[r2SCAN] CGaMoNb (P63mc, #186): reflectance at 450 nm = 51 %, reflectance at 550 nm = 45 %, reflectance at 633 nm = 46 %, reflectance at 650 nm = 48 %
[r2SCAN] AlCCo2Fe (P4/mmm, #123): CIELAB lightness L* = 74, a* coordinate in CIELAB color space = 0.00, b* (CIELAB color) = 6, C* value in CIELAB color space = 7
[r2SCAN] Mn3P2Ti (C2/m, #12): worst-axis ρ0λ = 38.5 ×10⁻¹⁶ Ω m², transport spin polarization Pt = 8 %
[HSE06 + SOC] La2PdS3 (C2/c, #15), conduction electrons: S (600 K, doping 1e+18 cm⁻³) = -453 μV K⁻¹, S (600 K, doping 1e+19 cm⁻³) = -260 μV K⁻¹, S (600 K, doping 1e+20 cm⁻³) = -100 μV K⁻¹
[r²SCAN + SOC] ScVO4 (P2/c), electrons: S (300 K, doping 1e+18 cm⁻³) = -734 μV K⁻¹, S (300 K, doping 1e+19 cm⁻³) = -536 μV K⁻¹, S (300 K, doping 1e+20 cm⁻³) = -340 μV K⁻¹, S (300 K, doping 1e+21 cm⁻³) = -157 μV K⁻¹
[HSE06] amorphous Si83Sr17 oxynitride with 19% N (remark: a learned potential made the glass): calculated energy gap including band tails = 4.714 eV
[r²SCAN+SOC] Cd2MgTe4Zn (C2, #5), substitutional Bi impurity at the Te site (site 1 of 5), 1 out of 16 (remark: doubtful: it includes the strain energy of another functional's geometry): energy of substitution = 2.16 eV
[r²SCAN+D3(BJ)] F4GaHg (P-1, #2) (remark: without LO-TO splitting): ω_max(Γ) = 584 cm⁻¹
[HSE06] LiYMgCl6 (P-31c): calculated energy band gap = 6.19 eV
[r2SCAN] Co2RuSc4 (R-3m, #166): average Sc Bader charge = 1.36 e, average Co Bader charge = -1.84 e, average Ru Bader charge = -1.76 e
[r2SCAN] WNi2Rh (I-4m2): ⟨V_Bader⟩(W) = 13.4 Å³, ⟨V_Bader⟩(Ni) = 10.9 Å³, ⟨V_Bader⟩(Rh) = 14.8 Å³
[ωB97X] Ag2Rb2SeTe (P-6m2, #187), (10-10) in-plane biaxial strain of -2%: calculated minimum direct band gap = 4.737 eV
[r²SCAN+rVV10] BaTiO3(110) (P4mm)/Sc2Te3(001) (Fddd): W_sep = 1.29 J m-2, minimum interfacial distance = 1.90 Å, interface dipole (ID) = -0.78 eV
[r2SCAN] GaTiSbO6 (P42nm): √⟨u_c²⟩ of Ga at 298 K = 0.053 Å, rms displacement of Ga perpendicular to c at 298 K = 0.065 Å, √⟨u_c²⟩ of Ti at 298 K = 0.055 Å, rms displacement of Ti perpendicular to c at 298 K = 0.066 Å, √⟨u_c²⟩ of Sb at 298 K = 0.047 Å, rms displacement of Sb perpendicular to c at 298 K = 0.054 Å
[PBEsol+DMFT] wolframite-type nickel(II) tungstate: maximum long-time d-shell magnetic moment in the paramagnetic phase = 1.850 μ_B, largest unscreened (instantaneous) d-shell local moment = 1.895 μ_B
[LDA] CoLa2Sn (R3m, #160), (11-20) in-plane biaxial strain of -1.6%: mean atomic volume = 23.9 Å³/atom
[r2SCAN] GeNbNi6 (P-6m2, #187): occupation n_4d per Nb atom = 4.4, centre of gravity of the occupied Nb 4d states with respect to the Fermi energy = -3.54 eV, occupation n_3d per Ni atom = 8.9, centre of gravity of the occupied Ni 3d states with respect to the Fermi energy = -2.26 eV, occupation n_4s per Ge atom = 1.4, centre of gravity of the occupied Ge 4s states with respect to the Fermi energy = -10.21 eV
[r2SCAN] monoclinic zinc molybdenum oxide: electron polaron level below the CBM = 0.58 eV, self-trapping energy EST for electrons = 0.04 eV, self-trapping energy EST of an electron polaron on a metal or metalloid atom = 0.04 eV
[HSE06] CrO6RuSr2 (C2/m, #12): maximum absolute local magnetic moment on Cr (atomic-sphere integration) = 2.33 μ_B, maximum absolute local magnetic moment on Ru (atomic-sphere integration) = 1.57 μ_B, maximum absolute local magnetic moment on O (atomic-sphere integration) = 0.11 μ_B
[r²SCAN+rVV10] Cmcm InI(010) on P4/nmm BaHfN2(001): W_sep = 0.65 J m-2, minimum interfacial distance = 2.22 Å, interface dipole (ID) = 1.58 eV
[r²SCAN+U] Ag2F8FeSr (P2/m, #10): E_hull = 59 meV/atom, theoretical density = 4.95 g/cm³
[r2SCAN] AgCa2Zn6 (Fm-3m, #225): plasma energy = 4.97 eV, rms Fermi velocity ⟨v_F²⟩^(1/2) = 6.10 ×10⁵ m/s, bulk resistivity × electron mean free path = 12.8 ×10⁻¹⁶ Ω m²
[vdW-DF2] Fe3CoPdPt (P2/m), 2 + 2 superlattice (remark: doubtful: it includes the strain energy of another functional's geometry): formation energy = 0.05 eV per atom
[r2SCAN] La4O4SSe2 (Amm2, #38), T/K = 300: a-axis κph within one 100 nm crystallite = 3.2 W/mK, single-grain lattice thermal conductivity κl (b axis, 100 nm grain) = 4.5 W/mK, lattice thermal conductivity κL of an individual 100 nm crystallite along the c axis = 1.4 W/mK